DFT results

hexagonal As4Ni6Sc in P-6m2 by r2SCAN (remark: metallic, and in good metals electrons carry most of the heat) → K/G 3.02, longitudinal wave velocity 5.39 km/s, shear-wave speed cs 2.58 km/s, mean sound velocity vm 2.90 km/s, characteristic Debye temperature Θ 365 K, minimum lattice thermal conductivity 1.0 W/(m K)
Mg6Au10Zn in P-31m by r2SCAN → worst-axis ρ0λ 13.8 ×10⁻¹⁶ Ω m²
monoclinic Cu2HfK2Se4 in C2/m by r2SCAN → size of the Cu NMR quadrupolar coupling CQ 7.45 MHz, maximum copper nuclear quadrupole resonance (NQR) frequency 4.08 MHz, EFG tensor eigenvalue Vzz for Hf -9.51 ×10²¹ V/m², η of the EFG at Hf 0.39, size of the Hf NMR quadrupolar coupling CQ 775 MHz, maximum hafnium nuclear quadrupole resonance (NQR) frequency 163 MHz
orthorhombic AgCu2Rh in Pmm2 by PET-OMAD-S (machine-learned potential) → modulus of rigidity (Hill average) 56.13 GPa, VRH Young's modulus 151.5 GPa, Poisson's ratio (Hill) 0.350, polycrystalline longitudinal sound velocity 4.799 km/s, polycrystalline shear wave velocity 2.307 km/s, Debye temperature (elastic) 325.9 K